DFT results

compound  space group  method  ordinary refractive index  refractive index for polarisation parallel to the c-axis
Al₄CON₂  #121  DFT (r2SCAN)  2.155  2.140